DFT results

Li2Mg2CS (P4mm) was studied in WC (remark: doubtful), where its harmonic mean of the directional hole effective masses equals 1.218 m_e.